Computed values

Task: estimate the DFT-r2SCAN result for tetragonal double perovskite barium holmium tantalate.
Answer: Wulff shape elongation 1.05, Wulff shape flatness 1, fraction of the Wulff shape covered by the predominant {hkl} family 26 %, area-averaged γ of the equilibrium crystal shape (ECS) 1.25 J/m2, E_form (5 nm NP) -3.349 eV atom⁻¹ and Wulff shape sphericity Ψ 0.93

Task: estimate the DFT-r2SCAN result for orthorhombic Mn5Rh6Ga in Cmmm.
Answer: Wulff shape elongation 1.01, Wulff shape flatness 1, area-averaged γ of the equilibrium crystal shape (ECS) 2.016 J/m2, E_form (5 nm NP) -0.286 eV atom⁻¹ and Wulff shape sphericity Ψ 0.94

Q: What does DFT-r2SCAN give for orthorhombic CoNi2 in Immm?
A: The Wulff shape elongation is 1.02, the Wulff shape flatness is 1, the area-averaged γ of the equilibrium crystal shape (ECS) is 2.40 J/m2, the E_form (5 nm NP) is 0.192 eV atom⁻¹ and the Wulff shape sphericity Ψ is 0.93.

Q: What does r2SCAN+rVV10 give for Ni2SnSe3 in P-3m1 (remark: with most of the surface rearranged)?
A: The Wulff shape elongation is 1, the Wulff shape flatness is 1.44, the fraction of the Wulff shape covered by the predominant {hkl} family is 29 %, the area-averaged γ of the equilibrium crystal shape (ECS) is 0.646 J/m2, the E_form (5 nm NP) is -0.269 eV atom⁻¹ and the Wulff shape sphericity Ψ is 0.93.

Q: What does DFT-r2SCAN give for hexagonal ScRh3Ge2 in P6_3/mmc?
A: The Wulff shape elongation is 1, the Wulff shape flatness is 1.14, the fraction of the Wulff shape covered by the predominant {hkl} family is 37 %, the area-averaged γ of the equilibrium crystal shape (ECS) is 1.76 J/m2, the E_form (5 nm NP) is -0.632 eV atom⁻¹ and the Wulff shape sphericity Ψ is 0.97.

Q: What does r2SCAN+rVV10 give for indium monophosphide?
A: The Wulff shape elongation is 1, the Wulff shape flatness is 1, the fraction of the Wulff shape covered by the predominant {hkl} family is 93 %, the area-averaged γ of the equilibrium crystal shape (ECS) is 0.86 J/m2, the E_form (5 nm NP) is -0.172 eV atom⁻¹ and the Wulff shape sphericity Ψ is 0.92.
When it is measured, the surface energy is 0.86 J/m² ((110) face, fracture surface energy).